First-principles data

* (10-11)-oriented CoNi surface (P-3m1, trigonal), 4.1 Å thick film: PBEsol+DMFT Sommerfeld coefficient γ 43.38 mJ/(mol K²)
* CuAgIn4 (I4/mcm): DFT (r2SCAN) E above hull 40 meV per atom, cohesion energy 2.76 eV per atom, D(E$_{F}$) 0.33 per eV per atom, unenhanced Sommerfeld coefficient γ 4.68 mJ/(mol K²), D$_{calc}$ 8.24 g/cc
* Sc$_{2}$Rh$_{4}$ZnGa (P4/mmm, tetragonal): DFT (r2SCAN) constant-volume heat capacity (Cv, 50 K) 47.2 J/(mol K), constant-volume heat capacity (Cv, 100 K) 123.2 J/(mol K), constant-volume heat capacity (Cv, 200 K) 174.4 J/(mol K), constant-volume heat capacity (Cv, 298 K) 187.2 J/(mol K), constant-volume heat capacity (Cv, 600 K) 196.8 J/(mol K), constant-volume heat capacity (Cv, 1000 K) 198.4 J/(mol K)
* amorphous C29N25H23Si23 at 2.001 g/cm³: r²SCAN+rVV10 (remark: a learned potential made the glass) vibrational entropy S$_{vib}$ at 300 K 1.141 k_B per atom, phonon zero-point energy 160 meV per atom